| Formula | Symmetry | System | Theory | Remark | p-type PF_max (averaged over directions, model fitted to full electron-phonon matrix elements) [μW/(cm K²)] |
|---|---|---|---|---|---|
| CdAlSbTe | R3m | - | a model fitted to full electron-phonon transport (PBEsol, on bands fitted to HSE06's, with spin-orbit coupling) | not converged | 10 |
| Al5As3Se3 | Cm, monoclinic | carriers: both | a model fitted to full electron-phonon transport (PBEsol, on bands fitted to HSE06's, with spin-orbit coupling) | not converged | 3.6 |
| InLiPtZr | F-43m, cubic | carriers: holes | a model fitted to full electron-phonon transport (PBEsol, on bands fitted to HSE06's, with spin-orbit coupling) | not converged | 42 |